Simulation summary

With DFT (r2SCAN), we obtain for Pd2Sb (Pnma, No. 62) a net magnetic moment of 0.00 μB per formula unit.
With DFT-LDA, we obtain for TiAg (Pm-3m, No. 221) (remark: doubtful; another spin order may be lower) a magnetic moment of 0.83 μB/formula unit.
Calculations on Rb3AgPdO4 (C2/m, No. 12) with DFT (r2SCAN) yield a total magnetic moment of 0.00 μB/formula unit.
With r²SCAN+rVV10, we obtain for In2IBr (Amm2, No. 38) a magnetic moment per formula unit of 0.00 μB.
Calculations on LiCuV4O12 (C2, No. 5) with DFT (r2SCAN) yield a total spin moment of 2.00 μB per formula unit.
With PBE+U, we obtain for Mn5B3O9F (Cm, No. 8) (remark: another spin order may be lower) a magnetic moment per formula unit of 5.00 μB.
With DFT (r2SCAN), we obtain for LiCrB4 (P6/mmm, No. 191) a total spin moment of 0.00 μB per formula unit.
Calculations on ikunolite (Bi4S3) (R-3m) with r²SCAN+rVV10 yield a total magnetic moment of 0.00 μB/formula unit.
With DFT (PBEsol), we obtain for BeCo (Pm-3m) a net moment of 0.33 μB per formula unit.
With AM05, we obtain for Y3IrO7 (Cmcm, No. 63) (remark: other calculations of this phase find no net moment) a net moment of 1.80 μB per formula unit.
Calculations on RbEuO2 (R-3m, No. 166) with hybrid DFT (HSE06) yield a net magnetic moment per formula unit of 6.0 μB.
With DFT (PBE), we obtain for Cr2HfCN2 (I4/mmm) (remark: not the ground state) a total spin moment of 5.31 μB per formula unit.